First-principles data

Crystal & Space group & Method & Remark & Result \\
\hline
SnGeBi4Se8 & Cm, no. 8 & r2SCAN+D3(BJ) & - & cell volume V (28 atoms) 785.1 Å³; volume per atom 28.04 Å³ \\
LiLa2AuO2Se2 & P-4m2, no. 115 & MACE-MPA-0+D3(BJ) (machine-learned potential) & - & cell volume V 148.3 Å³; number of atoms in the cell 8 \\
NaLuO2 & I4_1/amd, no. 141 & PET-OMAD-S+D3(BJ) (machine-learned potential) & doubtful: it relaxed to a cell whose proportions differ from the given one's by over 8% & unit-cell volume (16 atoms) 191.3 Å³ \\
InSb3STe5 & Cm, no. 8 & r2SCAN+D3(BJ) & - & unit cell volume (Z = 2) 624.5 Å³; volume per atom 31.23 Å³ \\